{"formula": "Cr₂H₉Na₃", "sg": "P3̄m1", "xc": "r²SCAN", "energy above the ground-state hull [meV/atom]": 3, "E_coh [eV per atom]": 2.42, "density ρ [g/cm³]": 2.06}
{"formula": "Ga₄LaPd₈", "sg": "I4/mmm", "xc": "r²SCAN", "N_5d(EF) of La in states/(eV·La atom)": 0.62, "N_4f(EF) of La in states/(eV·La atom)": 0.064, "N_4d(EF) of Pd in states/(eV·Pd atom)": 0.28, "N_4s(EF) of Ga in states/(eV·Ga atom)": 0.047, "N_4p(EF) of Ga in states/(eV·Ga atom)": 0.47}